DFT results

formula; space group; theory; result
triclinic Hf7Al15BeAsO40; P1; r2SCAN0; unit cell volume (64 atoms) 699.5 Å³
NaAuSb; P63mc; DFT-r2SCAN; "unit cell volume (Z = 2) 137.1 Å³; volume per atom 22.85 Å³"
tetragonal Pd2LaSi2; I4/mmm; SevenNet-0 (machine-learned potential); unit cell volume (10 atoms) 184.9 Å³
tetragonal CaCu2GeSe4; I-42m; PET-MAD-S 1.6 (machine-learned potential); unit cell volume (Z = 2) 383.2 Å³
GaAlO3; R-3; HSE06+D3; unit cell volume (hexagonal axes, 30 atoms) 266.1 Å³
orthorhombic NH4AlGeO4; Pna21; DFT-r2SCAN; "unit cell volume 451.9 Å³; number of formula units Z 4"
Zr2PtCo3Si4; P-4m2; DFT-r2SCAN; "unit cell volume (Z = 1) 139.0 Å³; volume per atom 13.90 Å³"
SrCaHf2O6; Imm2; DFT-r2SCAN; "unit cell volume 265.4 Å³; number of formula units Z 2; volume per atom 13.27 Å³"
Zn6SnO8; Fm-3m; MS1; unit cell volume (60 atoms) 654.1 Å³
kotoite-type Ni3B2O6; -; r2SCAN+U; unit cell volume (Z = 2) 200.9 Å³
orthorhombic Fe5SrP3; Cmcm; DFT-r2SCAN; "unit cell volume 523.1 Å³; number of atoms in the cell 36; volume per atom 14.53 Å³"
Li7Au2N3; R-3m; DFT-PBE; "unit cell volume (hexagonal axes) 424.6 Å³; number of atoms in the cell 36"